C13H12F3N5 (P-1) was studied in r2SCAN+rVV10, where its theoretical band gap equals 2.85 eV. ordered Cs0.25K0.25Na0.5Li3SiO4 (I4/m) was studied in r²SCAN, where its electron effective mass equals 0.55 m₀. Within r²SCAN, GaPt2Mg (I4/mmm) is found to have an unscreened plasma frequency of 7.01 eV, a √⟨v_F²⟩ of 11.9 ×10⁵ m/s, a ρλ of 12.2 ×10⁻¹⁶ Ω m², a ħω_p,min of 5.44 eV, a largest intraband plasma frequency of 9.40 eV and a product of resistivity and electron mean free path along the most favourable axis of 6.81 ×10⁻¹⁶ Ω m². Within r2SCAN+U+rVV10, NiSb2F12 (P-1) is found to have an electron effective mass of 0.74 m₀. A Cu vacancy in SnHgCu2Se3S (Cm) (in the growth regime where the defect forms most readily) was studied in r2SCAN with HSE06 band edges, where its defect formation energy at mid-gap equals 0.53 eV. Within r2SCAN+U+rVV10, kambaldaite (NaNi4(CO3)3(OH)3·3H2O) is found to have an elastic constant C11 of 114 GPa, an elastic constant C12 of 50.1 GPa, an elastic constant C13 of 45.3 GPa, an elastic constant C33 of 125 GPa and an elastic constant C44 of 45.9 GPa. Within r²SCAN, CuPd14Mn (P4/mmm) is found to have a bulk modulus of 177 GPa. BaNaBO3 (C2/m) was studied in r²SCAN, where its elastic constant C46 equals -6.0 GPa.